Simulation summary

1. ZrTi<sub>2</sub>N<sub>3</sub> (P-3m1): PET-OMAD-S (machine-learned potential) unit-cell volume 60.69 Å³, number of atoms in the cell 6, volume per atom 10.12 Å³
2. V4CrNi3 (P4/mmm): GGA-PBEsol unit-cell volume (8 atoms) 94.30 Å³
3. MgRu<sub>2</sub>Te<sub>5</sub> (Pca2<sub>1</sub>): r2SCAN+rVV10 unit-cell volume (Z = 4) 762.2 Å³, volume per atom 23.82 Å³
4. IrSn (P2<sub>1</sub>3): r²SCAN unit-cell volume (8 atoms) 139.3 Å³, volume per atom 17.41 Å³
5. smithsonite (zinc carbonate) (R-3c): PET-OMAD-S (machine-learned potential) unit-cell volume (hexagonal axes, 30 atoms) 280.0 Å³
6. SrPdAuSi<sub>2</sub> (I-4m2): rev-vdW-DF2 unit-cell volume 191.4 Å³, number of formula units Z 2
7. Cu2MnAlO4 (P-3m1): r²SCAN unit-cell volume (8 atoms) 84.78 Å³
8. Mn<sub>2</sub>Co<sub>3</sub>Be<sub>20</sub>Al<sub>5</sub> (I-4m2): r²SCAN unit-cell volume 541.8 Å³, number of atoms in the cell 60
9. CdCl<sub>2</sub> (cadmium chloride) (Fm-3m): PBE+D3(BJ) unit-cell volume 276.2 Å³, number of atoms in the cell 12, volume per atom 23.02 Å³
10. NbRu2Ni (P4/mmm): r²SCAN unit-cell volume 54.85 Å³, number of formula units Z 1
11. HgZn<sub>3</sub>S<sub>4</sub> (Amm2): GGA-PBEsol unit-cell volume 331.0 Å³, number of formula units Z 2
12. KTaSe<sub>3</sub> (Pm-3m): GGA-PBEsol unit-cell volume (5 atoms) 128.8 Å³, volume per atom 25.77 Å³
13. In<sub>2</sub>SSe<sub>2</sub> (C2/m): GGA-PBEsol unit-cell volume 500.6 Å³, number of formula units Z 4
14. MnGe2O6 (P42/mnm): r2SCAN+U unit-cell volume (Z = 2) 167.6 Å³
15. AgScSe<sub>2</sub> (R-3m): MACE-MPA-0 (machine-learned potential) unit-cell volume (hexagonal axes, Z = 3) 271.1 Å³
16. AuBO<sub>2</sub> (P2<sub>1</sub>/c): r²SCAN unit-cell volume (Z = 12) 627.8 Å³, volume per atom 13.08 Å³
17. Ba<sub>2</sub>Ca<sub>2</sub>Ag<sub>4</sub>As<sub>3</sub>P (Cm): HISS+SOC unit-cell volume 589.0 Å³, number of formula units Z 2
18. Ba6MgZnSe8 (R32): r2SCAN+rVV10 unit-cell volume (hexagonal axes) 1561 Å³, number of formula units Z 3
19. Mo3Ti (Pm-3n): PET-OMat-S (machine-learned potential) unit-cell volume (8 atoms) 128.2 Å³
20. Tl2Hg3Se4 (C2/c): r2SCAN-L unit-cell volume (36 atoms) 1073 Å³
21. Cu<sub>2</sub>GeS<sub>3</sub> (copper germanium sulfide) (Imm2): r²SCAN unit-cell volume (Z = 2) 219.4 Å³
22. KSrIrO3 (C2/m): r²SCAN unit-cell volume (Z = 4) 390.2 Å³
23. WZ indium phosphide: BLYP+D3 unit-cell volume (4 atoms) 109.1 Å³
24. Sr<sub>7</sub>Cu<sub>16</sub>CdSi<sub>8</sub>Se<sub>32</sub> (C2): r2SCANh unit-cell volume 3023 Å³, number of formula units Z 2